Formula & Space group & System & Method & Result \\
\hline
orthorhombic SnWO$_4$ & - & Sn(3d) photoemission peak, reference: white tin, in space group 141 & DFT-r2SCAN & BE relative to the VBM 485.09 eV; XPS chemical shift 0.19 eV; initial-state contribution to the binding energy shift -1.39 eV; screening contribution to ΔE$_B$ 1.58 eV \\
tetragonal AgMg$_2$GaTe$_4$ & I-42m & Mg(2p3/2) photoemission peak & DFT-HSE06 & BE relative to the VBM 49.62 eV \\
orthorhombic perovskite PbZrO$_3$ & Pbam & Zr(3d) photoemission peak, reference: zirconium, in space group 194 & DFT-r2SCAN & BE relative to the VBM 179.65 eV; XPS chemical shift 0.85 eV; initial-state contribution to the binding energy shift -1.12 eV; screening contribution to ΔE$_B$ 1.97 eV \\
tetragonal Sr$_3$SiO$_5$ & P4/ncc & O(1s) photoemission peak, reference: IrO2, in space group 136 & DFT-r2SCAN & BE relative to the VBM 528.81 eV; XPS chemical shift -1.19 eV; initial-state contribution to the binding energy shift -3.38 eV; screening contribution to ΔE$_B$ 2.19 eV \\
orthorhombic Bi$_2$SiO$_5$ & Cmc2$_1$ & Si(2p) photoemission peak, reference: silicon, in space group 227 & DFT-r2SCAN & BE relative to the VBM 99.95 eV; XPS chemical shift 1.16 eV; initial-state contribution to the binding energy shift -0.71 eV; screening contribution to ΔE$_B$ 1.86 eV \\
cubic CuSc$_5$Se$_8$ & F-43m & Sc(2p3/2) photoemission peak & DFT-HSE06 & BE relative to the VBM 399.33 eV \\
orthorhombic ordered Cd$_{0.2}$Zn$_{0.8}$Te$_{0.8}$Se$_{0.2}$ & Imm2 & Se(3d5/2) photoemission peak & DFT-HSE06 & BE relative to the VBM 52.91 eV \\
monoclinic Ca$_3$V$_2$O$_8$ & C2/m & Ca(2p) photoemission peak, reference: calcium, in space group 225 & DFT-r2SCAN & BE relative to the VBM 344.44 eV; XPS chemical shift -1.76 eV; initial-state contribution to the binding energy shift -4.45 eV; screening contribution to ΔE$_B$ 2.68 eV \\
cubic Mg$_2$Si & Fm-3m & Si(2p3/2) photoemission peak & DFT-HSE06 & BE relative to the VBM 98.26 eV \\
cubic ordered In$_{0.875}$Al$_{0.125}$As & F-43m & As(3d5/2) photoemission peak & DFT-HSE06 & BE relative to the VBM 39.75 eV \\
rhombohedral GeAs$_2$Te$_4$ & R-3m & Ge(3d) photoemission peak, reference: germanium, in space group 227 & DFT-r2SCAN & BE relative to the VBM 29.65 eV; XPS chemical shift 0.29 eV; initial-state contribution to the binding energy shift 0.43 eV; screening contribution to ΔE$_B$ -0.14 eV \\
skutterudite IrP$_3$ & Im-3 & P(2p3/2) photoemission peak & DFT-HSE06 & BE relative to the VBM 130.22 eV \\
TiSn3O8 & Immm & Ti 2p core level, reference: titanium, in space group 194 & DFT-r2SCAN & BE relative to the VBM 456.11 eV; XPS chemical shift 2.31 eV; initial-state contribution to the binding energy shift 0.49 eV; screening contribution to ΔE$_B$ 1.82 eV \\
2H-barium nickelate & P6$_{3}$/mmc & inner-shell 3d5/2 electrons of Ba atoms & DFT-HSE06 & BE relative to the VBM 772.99 eV \\
hexagonal KAs$_4$O$_6$Br & P6/mmm & Br(3d5/2) photoemission peak & DFT-HSE06 & BE relative to the VBM 65.77 eV \\
sulvanite-type Cu$_3$TaS$_4$ & - & S(2p) photoemission peak, reference: 2H-TaS2, in space group 194 & DFT-r2SCAN & BE relative to the VBM 161.77 eV; XPS chemical shift 0.96 eV; initial-state contribution to the binding energy shift 0.38 eV; screening contribution to ΔE$_B$ 0.58 eV \\